First-principles data

Calculations on a random alloy of Sb1.75In0.25S3 (space group Pnma) with r2SCAN+rVV10 (remark: The cell didn't keep the structure that is given, since its atoms moved up to 1.0 Å from their sites, so its values are those of a distorted form) yield a ⟨Sb–S⟩ bond length of 2.68 Å and a ⟨In–S⟩ bond length of 2.70 Å. Calculations on a random alloy of Se0.875Fe0.125O2 (space group P42/mbc) with r2SCAN+rVV10 (remark: The cell didn't keep the structure that is given, since its atoms moved up to 1.5 Å from their sites and it was strained by 6%, so its values are those of a distorted form) yield a ⟨Se–O⟩ bond length of 1.78 Å and a ⟨Fe–O⟩ bond length of 1.86 Å.